{"formula": "trigonal CaY₃Te₃I₂", "sg": "P3m1", "xc": "r2SCAN+rVV10", "formation energy per atom [eV per atom]": -1.62}
{"formula": "monoclinic La₂(CN₂)₃", "sg": "C2/c", "xc": "DFT-r2SCAN", "formation energy per atom [eV per atom]": -0.92, "expt.": "La2(CN2)3 (phase not stated): formation enthalpy -229 kcal/mol (298 K)"}
{"formula": "hexagonal Re₅B₇ (rhenium boride)", "sg": "P6̄m2", "case": "ISPIN = 1", "xc": "DFT-r2SCAN", "formation energy per atom [eV per atom]": -0.39}
{"formula": "Ni3B", "sg": "Pnma", "xc": "DFT-r2SCAN", "formation energy per atom [eV per atom]": -0.24, "expt.": "formation enthalpy -0.23 eV/atom (orthorhombic, 298 K)"}
{"formula": "cubic intermetallic AgAu₇", "sg": "Fm3̄m", "xc": "DFT-r2SCAN", "formation energy per atom [eV per atom]": -0.03}
{"formula": "hexagonal Hf₆AuSb₂ (hafnium gold antimonide)", "sg": "P6̄2m", "xc": "DFT-r2SCAN", "formation energy per atom [eV per atom]": -0.52}
{"formula": "triclinic ZnGe₂P₂", "sg": "P1", "xc": "r2SCAN+rVV10", "formation energy per atom [eV per atom]": -0.19}
{"formula": "cubic CrTaF₆ (chromium tantalum fluoride)", "sg": "Fm3̄m", "xc": "r2SCAN+rVV10", "formation energy per atom [eV per atom]": -2.96}
{"formula": "monoclinic Rb₃K₂InBr₆ (rubidium potassium indium bromide)", "sg": "C2/m", "xc": "r2SCAN+rVV10", "formation energy per atom [eV per atom]": -1.76}
{"formula": "monoclinic SrZn₃O₄ (strontium zinc oxide)", "sg": "P2/c", "xc": "r2SCAN+rVV10", "formation energy per atom [eV per atom]": -1.93}
{"formula": "trigonal HfTiInC (hafnium titanium indium carbide)", "sg": "P3̄m1", "xc": "DFT-r2SCAN", "formation energy per atom [eV per atom]": -0.78}
{"formula": "tetragonal intermetallic CaIn₂Pb", "sg": "P4/mmm", "xc": "DFT-PBEsol", "formation energy per atom [eV per atom]": -0.37}
{"formula": "tetragonal intermetallic ScZn₂Ga₂", "sg": "I4/mmm", "xc": "r2SCAN+rVV10", "formation energy per atom [eV per atom]": -0.39}
{"formula": "rhombohedral HfTiCN", "sg": "R3m", "xc": "DFT-r2SCAN", "formation energy per atom [eV per atom]": -1.49}
{"formula": "monoclinic intermetallic Au₅Zn₇", "sg": "C2/m", "xc": "DFT-r2SCAN", "formation energy per atom [eV per atom]": -0.17}
{"formula": "monoclinic ordered Mg₀.₂Zn₀.₈O", "sg": "C2/m", "xc": "DFT-HSE06", "formation energy per atom [eV per atom]": -1.69}
{"formula": "tetragonal intermetallic RhCo₂Ru₂Al₅", "sg": "P4/mmm", "xc": "LAK", "remark": "doubtful: it includes the strain energy of another functional's geometry", "formation energy per atom [eV per atom]": -0.69}
{"formula": "Ce4CI2Br3", "sg": "C2/m", "xc": "r2SCAN+U", "formation energy per atom [eV per atom]": -1.57}
{"formula": "Mo3WN8", "sg": "P-6m2", "xc": "DFT-r2SCAN", "remark": "doubtful: two programs disagree under PBEsol", "formation energy per atom [eV per atom]": -0.39}
{"formula": "trigonal BaGe₂ (barium germanide)", "sg": "P3̄m1", "xc": "DFT (LDA)", "remark": "doubtful: it includes the strain energy of another functional's geometry", "formation energy per atom [eV per atom]": -0.58}
{"formula": "tetragonal intermetallic Mg₃LaZr₂", "sg": "P4/mmm", "xc": "DFT-PBEsol", "formation energy per atom [eV per atom]": 0.06}
{"formula": "monoclinic MnInVF₆ (manganese indium vanadium fluoride)", "sg": "C2", "xc": "r2SCAN+U", "formation energy per atom [eV per atom]": -2.77}
{"formula": "trigonal intermetallic Mn₂Co₃In", "sg": "P3̄m1", "xc": "MACE-MPA-0 (machine-learned potential)", "formation energy per atom [eV per atom]": 0.03}
{"formula": "cubic FrNa₄Hg₃F₁₂ (francium sodium mercury fluoride)", "sg": "Im3̄", "xc": "DFT-r2SCAN", "formation energy per atom [eV per atom]": -2.22}
{"formula": "cubic intermetallic PtAg₃", "sg": "Pm3̄m", "xc": "DFT-r2SCAN", "formation energy per atom [eV per atom]": -0.02}
{"formula": "rhombohedral NaBiSe₂ (sodium bismuth selenide)", "sg": "R3̄m", "xc": "r2SCAN+rVV10", "formation energy per atom [eV per atom]": -0.86}
{"formula": "cubic SnS₂ (tin sulfide)", "sg": "Fd3̄m", "xc": "rSCAN", "formation energy per atom [eV per atom]": -0.49, "expt.": "SnS2 (berndtite, P-3m1): formation enthalpy -40 kcal/mol"}
{"formula": "tetragonal Ba₂TiO₄ (barium titanium oxide)", "sg": "I4/mmm", "xc": "DFT-r2SCAN", "formation energy per atom [eV per atom]": -3.27, "expt.": "Ba2TiO4 (P21/c): formation enthalpy -2243 kJ/mol (298 K)"}
{"formula": "monoclinic CsRbAgSb (cesium rubidium silver antimonide)", "sg": "P2₁/m", "xc": "SCAN+rVV10", "formation energy per atom [eV per atom]": -0.47}
{"formula": "monoclinic intermetallic Fe₂CoNi₅", "sg": "P2/m", "xc": "DFT-PBEsol", "formation energy per atom [eV per atom]": -0.05}
{"formula": "diaspore (AlO(OH))", "xc": "PBE+D3", "formation energy per atom [eV per atom]": -2.35, "expt.": "formation enthalpy -1000.6 kJ/mol, or -2.5926 eV/atom (diaspore, 298 K, calorimetry)"}
{"formula": "monoclinic KZrAsO₅", "sg": "C2/c", "xc": "DFT-r2SCAN", "formation energy per atom [eV per atom]": -2.46}